[r2SCAN] ε-AuSn2: hull distance = 8 meV per atom, crystal binding energy relative to isolated atoms = 3.40 eV/atom, density of states at the Fermi energy = 0.32 per eV per atom, bare Sommerfeld coefficient = 2.28 mJ/(mol K²), D_calc = 9.75 g/cm3, ΔHf (incl. SOC) = -0.102 eV/atom [expt.: density 10.07 g/cm³ (ε, orthorhombic), formation enthalpy -42.5 kJ/mol (ε, orthorhombic)]
[PBEsol+DMFT] tetragonal TaCo2Al5 (I4/mmm, tetragonal), at 6 GPa: Sommerfeld coefficient = 3.120 mJ/(mol K²)
[r²SCAN+rVV10] orthorhombic InAsSe (Pnma, orthorhombic): Cv (T = 50 K) = 30.3 J/(mol K), Cv (T = 100 K) = 53.4 J/(mol K), Cv (T = 200 K) = 67.8 J/(mol K), Cv (T = 298 K) = 71.7 J/(mol K), Cv (T = 600 K) = 74.1 J/(mol K), Cv (T = 1000 K) = 74.4 J/(mol K)
[r2SCAN] Y2C3N6 (C2/m): lowest zone-centre optic mode frequency (negative when imaginary) = 111.2 cm^-1, average linear CTE at 300 K = 7.944 ppm/K, Grüneisen γ(300 K) = 1.093, CP(T = 300 K) = 180.1 J/(mol K), entropy at 298.15 K = 181.5 J/(mol K)
[PBEsol+DMFT] orthorhombic CoBiS (Pmn2_1, orthorhombic): Sommerfeld coefficient = 3.174 mJ/(mol K²)
[r2SCAN] AgIr2O6 (P-31m): hull distance = 54 meV per atom, crystal binding energy relative to isolated atoms = 4.43 eV/atom, density of states at the Fermi energy = 0.45 per eV per atom, bare Sommerfeld coefficient = 9.63 mJ/(mol K²), D_calc = 8.97 g/cm3, ΔHf (incl. SOC) = -0.658 eV/atom
[r2SCAN] CaAg2La (Fm-3m): lowest zone-centre optic mode frequency (negative when imaginary) = 56.93 cm^-1, average linear CTE at 300 K = 15.81 ppm/K, Grüneisen γ(300 K) = 1.507, CP(T = 300 K) = 102.00 J/(mol K), entropy at 298.15 K = 194.76 J/(mol K)
[r²SCAN+rVV10] non-crystalline Al34.2B8.5O43.5N13.7 (remark: a learned potential made the glass): lattice vibrational entropy at 300 K = 1.48 k_B per atom, zero-point energy = 101 meV per atom
[r2SCAN] orthorhombic Y3Ni4Sn4 (Immm, orthorhombic): hull distance = 93 meV per atom, crystal binding energy relative to isolated atoms = 4.53 eV/atom, density of states at the Fermi energy = 0.66 per eV per atom, bare Sommerfeld coefficient = 17.2 mJ/(mol K²), D_calc = 7.16 g/cm3, ΔHf (incl. SOC) = -0.529 eV/atom
[r2SCAN] tetragonal Zn2PdO4 (P4_122, tetragonal): Cv (T = 50 K) = 18.2 J/(mol K), Cv (T = 100 K) = 52.5 J/(mol K), Cv (T = 200 K) = 105.0 J/(mol K), Cv (T = 298 K) = 133.7 J/(mol K), Cv (T = 600 K) = 162.4 J/(mol K), Cv (T = 1000 K) = 170.1 J/(mol K)
[PBEsol+DMFT] CsCl-type ruthenium aluminide (RuAl): Sommerfeld coefficient = 4.594 mJ/(mol K²)
[r2SCAN] AuSn4(s): ΔV/V on formation from the elements = -0.19 %, formation energy relative to the pure elements = -34.60 kJ/mol, energy with respect to the most stable combination of other phases = 15.00 kJ/mol, elastic modulus (E) = 40.300 GPa, K = 60.8 GPa, shear modulus = 14.5 GPa
[PBEsol+DMFT] tetragonal TiVGe (P4/nmm, tetragonal), (001) slab, 7.0 Å thick film: Sommerfeld coefficient = 23.169 mJ/(mol K²)
[r2SCAN] ZnO2 (Pa-3): Cv (T = 50 K) = 7.2 J/(mol K), Cv (T = 100 K) = 23.1 J/(mol K), Cv (T = 200 K) = 46.5 J/(mol K), Cv (T = 298 K) = 57.6 J/(mol K), Cv (T = 600 K) = 69.3 J/(mol K), Cv (T = 1000 K) = 72.6 J/(mol K)
[r2SCAN] tetragonal Ba2PtCu3Sb4 (P-4m2, tetragonal): hull distance = 63 meV per atom, crystal binding energy relative to isolated atoms = 3.76 eV/atom, density of states at the Fermi energy = 0.40 per eV per atom, bare Sommerfeld coefficient = 9.4 mJ/(mol K²), D_calc = 7.99 g/cm3, ΔHf (incl. SOC) = -0.593 eV/atom
[r²SCAN, quasi-harmonic to first order, at constant pressure, with the electrons' part, if any] monoclinic BaMg2Si2O7 (C2/c, monoclinic): heat capacity at constant pressure at 300 K (r2SCAN) = 208 J/(mol K)
[r2SCAN] tetragonal AgBi4F13 (I-4, tetragonal): lattice vibrational entropy at 50 K = 68 J/(mol K), lattice vibrational entropy at 100 K = 185 J/(mol K), lattice vibrational entropy at 200 K = 396 J/(mol K), lattice vibrational entropy at 298 K = 549 J/(mol K), lattice vibrational entropy at 600 K = 846 J/(mol K), lattice vibrational entropy at 1000 K = 1071 J/(mol K)
[r2SCAN] monoclinic Ca8NiAu2 (C2/m, monoclinic): hull distance = 75 meV per atom, crystal binding energy relative to isolated atoms = 2.87 eV/atom, density of states at the Fermi energy = 0.74 per eV per atom, bare Sommerfeld coefficient = 19.2 mJ/(mol K²), D_calc = 3.61 g/cm3, ΔHf (incl. SOC) = -0.319 eV/atom
[r²SCAN, harmonic, at constant volume] orthorhombic Ba35PtO36 (Amm2, orthorhombic): constant-volume heat capacity at 298 K (r2SCAN, harmonic approximation) = 1663 J/(mol K)
[r2SCAN] Sr2CuIO6 (I4/m): hull distance = 73 meV per atom, crystal binding energy relative to isolated atoms = 4.25 eV/atom, density of states at the Fermi energy = 0.10 per eV per atom, bare Sommerfeld coefficient = 2.4 mJ/(mol K²), D_calc = 5.96 g/cm3, ΔHf (incl. SOC) = -1.665 eV/atom
[r2SCAN] Li2CoSnS4 (Pc): lattice vibrational entropy at 50 K = 21.6 J/(mol K), lattice vibrational entropy at 100 K = 65.6 J/(mol K), lattice vibrational entropy at 200 K = 150.4 J/(mol K), lattice vibrational entropy at 298 K = 216.0 J/(mol K), lattice vibrational entropy at 600 K = 346.4 J/(mol K), lattice vibrational entropy at 1000 K = 446.4 J/(mol K)
[r2SCAN] cubic Pd6ScO8 (Fm-3m, cubic): hull distance = 20 meV per atom, crystal binding energy relative to isolated atoms = 4.53 eV/atom, density of states at the Fermi energy = 0.54 per eV per atom, bare Sommerfeld coefficient = 18.9 mJ/(mol K²), D_calc = 6.34 g/cm3
[PBEsol+DMFT] tetragonal Ir2NiGa (P4/mmm, tetragonal): Sommerfeld coefficient = 8.444 mJ/(mol K²)
[r2SCAN] orthorhombic CaPtGa (Pnma, orthorhombic): hull distance = 0.0 meV per atom, crystal binding energy relative to isolated atoms = 4.52 eV/atom, density of states at the Fermi energy = 0.55 per eV per atom, bare Sommerfeld coefficient = 3.87 mJ/(mol K²), D_calc = 8.52 g/cm3, ΔHf (incl. SOC) = -0.968 eV/atom
[r2SCAN] Pd3Au2Ga2 (C2/m): hull distance = 75 meV per atom, crystal binding energy relative to isolated atoms = 3.94 eV/atom, density of states at the Fermi energy = 0.34 per eV per atom, bare Sommerfeld coefficient = 5.60 mJ/(mol K²), D_calc = 12.56 g/cm3, ΔHf (incl. SOC) = -0.391 eV/atom
[PBEsol+DMFT] rhombohedral TiTa3V2N6 (R32, rhombohedral), constrained to the TiTa3Nb2N6 lattice: Sommerfeld coefficient = 16.00 mJ/(mol K²)
[r²SCAN+rVV10] non-crystalline Al11.4Ti8.8B8.4Si8.1O63.4 (remark: a learned potential made the glass): lattice vibrational entropy at 300 K = 1.78 k_B per atom, zero-point energy = 98.3 meV per atom
[PBEsol+DMFT] monoclinic CsTiSe2 (C2/c, monoclinic): Sommerfeld coefficient = 25.436 mJ/(mol K²)
[r²SCAN+rVV10] K3Pa2NpSe6 (C2/m): hull distance = 23 meV per atom, crystal binding energy relative to isolated atoms = 4.77 eV/atom, density of states at the Fermi energy = 0.36 per eV per atom, bare Sommerfeld coefficient = 10.3 mJ/(mol K²), D_calc = 6.10 g/cm3, ΔHf (incl. SOC) = -1.617 eV/atom
[r2SCAN] amorphous tungsten-tantalum-silicon-boron (50 at.% W, 15 at.% Ta, 8 at.% Si and 27 at.% B) (remark: a learned potential made the glass): DOS at EF = 0.44 per eV per atom, bare Sommerfeld coefficient = 1.2 ×10⁻⁴ k_B/K per atom
[r2SCAN] monoclinic Ti3O3N2 (Cm, monoclinic): Cv (T = 50 K) = 11.2 J/(mol K), Cv (T = 100 K) = 46.4 J/(mol K), Cv (T = 200 K) = 108.0 J/(mol K), Cv (T = 298 K) = 144.0 J/(mol K), Cv (T = 600 K) = 181.6 J/(mol K), Cv (T = 1000 K) = 192.8 J/(mol K)
[r2SCAN] orthorhombic BaPd6In6 (Immm, orthorhombic): hull distance = 74 meV per atom, crystal binding energy relative to isolated atoms = 3.71 eV/atom, density of states at the Fermi energy = 0.47 per eV per atom, bare Sommerfeld coefficient = 14.6 mJ/(mol K²), D_calc = 9.43 g/cm3